DFT results

When CoCu3 in C2/c is calculated with PBEsol, the unit cell volume (16 atoms) is 177.4 Å³ and the volume per atom is 11.09 Å³.

We ran r2SCAN+rVV10 on Bi2IrI3 in C2/m and found that its unit cell volume (24 atoms) is 810.0 Å³.

We ran LDA on WAl2O6 in P-31m, #162 and found that its unit cell volume (Z = 1) is 82.14 Å³ and its volume per atom is 9.127 Å³.

When AlSrLiF6 (LiSAF) is calculated with r2SCAN+D3, the unit cell volume is 225.7 Å³ and the number of atoms in the cell is 18.